When a H interstitial defect (H_i) in monoclinic AlV3O9 [C2/c] is calculated with r2SCAN with HSE06 band edges, the no-phonon line energy for hole trapping by the defect in charge state 0 is 2.74 eV, the relaxation energy for hole capture in charge state 0 is 0.73 eV, the mean phonon energy of the q → q + 1 hole-capture transition with q = 0 is 108 meV, the lower bound on the Huang–Rhys factor S for hole capture in charge state 0 is 6.8, the ΔE_b (classical, nonradiative hole capture, q = 0) is 1.38 eV and the emission peak energy for radiative hole capture in charge state 0 is 2.01 eV.
When Cr on Mo's site in 3R-MoSeS [R3m] is calculated with r2SCAN+rVV10 with HSE06 band edges, the no-phonon line energy for hole trapping by the defect in charge state -1 is 0.81 eV and the mean phonon energy of the q → q + 1 hole-capture transition with q = -1 is 28 meV.
When a S-on-Mo antisite (S_Mo) in orthorhombic ordered W0.5Mo0.5S2 [Cmm2] is calculated with r2SCAN+rVV10 with HSE06 band edges, the no-phonon line energy for hole trapping by the defect in charge state -1 is 0.78 eV, the relaxation energy for hole capture in charge state -1 is 0.10 eV, the mean phonon energy of the q → q + 1 hole-capture transition with q = -1 is 21 meV, the ΔE_b (classical, nonradiative hole capture, q = -1) is 1.19 eV, the emission peak energy for radiative hole capture in charge state -1 is 0.68 eV and the emission linewidth at 300 K for hole capture by the -1 charge state is 0.17 eV.
We ran r2SCAN+rVV10 with HSE06 band edges on a Br vacancy defect (Vac_Br) in monoclinic C15H12Br2N2O3 [Cc] (on the 4a site, fractional coordinates 0.09, 0.27, 0.56) and found that its no-phonon line energy for hole trapping by the defect in charge state -1 is 2.71 eV, its relaxation energy for hole capture in charge state -1 is 0.54 eV, its mean phonon energy of the q → q + 1 hole-capture transition with q = -1 is 106 meV, its ΔE_b (classical, nonradiative hole capture, q = -1) is 2.19 eV, its emission peak energy for radiative hole capture in charge state -1 is 2.17 eV and its emission linewidth at 300 K for hole capture by the -1 charge state is 0.57 eV.
When F vacancy in AgMgInF6 [P42nm] (site 4c at 0.17 0.17 0.5) is calculated with r2SCAN with HSE06 band edges (remark: further charges may be stable), the no-phonon line energy for hole trapping by the defect in charge state -1 is 2.27 eV, the relaxation energy for hole capture in charge state -1 is 1.06 eV, the ΔE_b (classical, nonradiative hole capture, q = -1) is 0.35 eV and the emission peak energy for radiative hole capture in charge state -1 is 1.21 eV.
When a Sn vacancy defect (Vac_Sn) in kesterite Ag2ZnSnTe4 is calculated with r2SCAN+rVV10 with HSE06 band edges (remark: further charges may be stable), the no-phonon line energy for hole trapping by the defect in charge state -1 is 0.58 eV and the ΔE_b (classical, nonradiative hole capture, q = -1) is 0.03 eV.
When interstitial Cd (Cd_i) in rhombohedral ordered Cd0.5Zn0.5Te [R3m] is calculated with r2SCAN+rVV10 with HSE06 band edges (remark: further charges may be stable), the no-phonon line energy for hole trapping by the defect in charge state +1 is 1.30 eV, the relaxation energy for hole capture in charge state +1 is 0.47 eV, the emission peak energy for radiative hole capture in charge state +1 is 0.83 eV and the emission linewidth at 300 K for hole capture by the +1 charge state is 0.37 eV.
When O incorporated on the Sb sublattice (O_Sb) in tetragonal ordered Ga0.5Al0.5Sb [I-42d] is calculated with r2SCAN+rVV10 with HSE06 band edges (remark: further charges may be stable), the ZPL (e⁻ capture at q = +1) is 0.83 eV, the reorganisation energy λ for electron capture by a centre of charge +1 is 0.37 eV, the mean phonon energy ħω for electron capture at q = +1 is 14 meV, the lower bound on the HR factor for electron capture at charge +1 is 26.6, the classical electron capture barrier for charge state +1 is 0.14 eV and the luminescence band maximum for radiative capture of an electron by the defect with charge +1 is 0.46 eV.